Computed values

According to DFT-PBEsol, Mg4Pd5Sn4 (P-43m) has a calculated electronic band gap of 0.00 eV.

According to r²SCAN+U+rVV10, CdCl2-type NiCl2 has a Ni 3d orbital occupancy per atom of 8.3, a VBM-referenced center of mass of the occupied Ni 3d partial DOS of -3.01 eV, a Cl 3p orbital occupancy per atom of 5.5 and a VBM-referenced center of mass of the occupied Cl 3p partial DOS of -2.26 eV.

According to r²SCAN+rVV10, Ba2ScGaS5 (Cmc21) (T/K = 300) has a median free path ℓ of the phonons that carry heat of 32 nm, a v_median of heat-carrying phonons of 2.2 km s⁻¹ and a median lifetime of the phonons responsible for heat conduction of 13 ps.

According to DFT (r2SCAN), Ir2CuNiAl4 (C222) has a wavenumber of the lowest-lying optical phonon at the Brillouin zone centre (negative if imaginary) of 98.32 cm^-1.

At the r²SCAN+rVV10 level, BaSrCu2Sb2 (P-3m1) shows a G of 36.6 GPa, a Young's modulus of elasticity of 89.5 GPa, a Poisson's ratio ν of 0.22, a mass density of 6.07 g/cm3, a modulus of hydrostatic compression of 52.0 GPa and an A^U of 0.27.

According to DFT (r2SCAN), inverse spinel Zn2SnO4 (Imma) has an electron band mass of 0.25 mₑ. Measurements on Zn2SnO4 (Fd-3m) find an electron mass of 0.23 m_e.

At the hybrid DFT (HSE06) level, wurtzite AlSb ((0001)-plane biaxial strain: -1.5%) shows a calculated electronic band gap of 1.57 eV. Measurements on unstrained AlSb (zincblende, F-43m) find a band gap of 1.62 eV.

According to DFT (r2SCAN), K2MgGeSe2S2 (C2) has an ε(0) of 7.8.

According to r²SCAN+D3(BJ)-ATM, a (100)-oriented Ti2VGe2 surface (P4/mbm) (9.8-Å-thick slab) has a N(E) within ~0.2 eV of EF of 0.583 states/eV per atom, a spin polarisation of the electronic states near the Fermi level of -31.65 % and a largest on-site spin moment of 2.193 μ_B.

According to r²SCAN+U, Pb2AcFeO6 (R3) has a hole effective mass in the ab plane of 2.5 mₑ and a m*h,∥c of 1.8 mₑ.

According to r²SCAN+rVV10, NaTl4Br5 (Immm) has an electron band mass of 0.45 mₑ.

At the DFT (r2SCAN) level, K2Ba(NO2)4 (C2/m) shows a K 3p orbital occupancy per atom of 6.0, a VBM-referenced center of mass of the occupied K 3p partial DOS of -12.44 eV, a Ba 5p orbital occupancy per atom of 6.0, a VBM-referenced center of mass of the occupied Ba 5p partial DOS of -10.95 eV, a N 2p orbital occupancy per atom of 2.6 and a VBM-referenced center of mass of the occupied N 2p partial DOS of -6.18 eV.

At the r²SCAN+rVV10 level, a (101)-oriented SbAsS3 surface (Pnma) (outermost layer S, subsurface S) shows an outward relaxation of surface S atoms relative to the slab center of -0.29 Å.

According to DFT (r2SCAN), the (110) surface of HgF2 (Fm-3m) (ending in HgF2 over HgF2, from the bulk band edges) has a VBM depth below vacuum of 7.66 eV.

According to hybrid DFT (HSE06), a (100)-oriented LaTaGe surface (P4/nmm) (6.1-Å-thick slab) has a N(E) within ~0.2 eV of EF of 0.864 states/eV per atom.

At the r²SCAN+D3(BJ) level, RbLiSe (P4/nmm) (under uniaxial strain of -1.2% in the [100] direction) shows a calculated electronic band gap of 3.06 eV.

According to r²SCAN+SOC, CuBe2GaTe4 (I-42m) (remark: The undoped crystal's own electrons and holes change the coefficient by 10 μV/K or more up to 10¹⁸ per cm³ at 900 K, and the second set's often at heavier doping and lower temperature too. Those values hang on the gap, and on giving electrons and holes the same relaxation time. r2SCAN usually makes a gap too narrow. HSE06 gives these bands a gap of 1.37 eV) has an intrinsic carrier concentration ni at T = 600 K of 4.1e+15 cm^-3 and an intrinsic carrier concentration ni at T = 900 K of 1.6e+17 cm^-3.

According to a learned potential, amorphous Sb8Se81Si11 (remark: the network and its density may be an artifact of the potential) has a ρ of 4.024 g/cm3 and an atomic density of 31.557 atoms/nm³.

According to hybrid DFT (HSE06), Y3SbBi2 (P-3m1) has a formation energy per atom of -1.24 eV per atom.

At the r²SCAN+SOC level, RbGeVBr6 (P312) shows an orbital moment μL of V for spins parallel to the c axis of -0.062 μ_B, a μ_orb of V (spins ∥ [1 −1 0]) of -0.059 μ_B and a μ_orb of Br (spins ∥ [1 −1 0]) of 0.005 μ_B.

At the r²SCAN+U level, CaAg2CuF6 (P21/c) shows a formation energy per atom of -2.27 eV per atom.

According to DFT (r2SCAN), Al2Hf3N5 (P3m1) has a formation energy per atom of -1.31 eV per atom.

At the HSE06+SOC level, mobile holes (h⁺) in Ba2LaSbO6 (R-3) shows a thermoelectric power at 300 K and a carrier density of 1e+18 cm⁻³ of 796 μV/K, a thermoelectric power at 300 K and a carrier density of 1e+19 cm⁻³ of 597 μV/K, a thermoelectric power at 300 K and a carrier density of 1e+20 cm⁻³ of 398 μV/K and a thermoelectric power at 300 K and a carrier density of 1e+21 cm⁻³ of 197 μV/K.

According to r²SCAN+U, Ac3CuMn2O9 (P-3m1) has a density of states at the Fermi energy including spin-orbit interaction of 0.06 per eV per atom.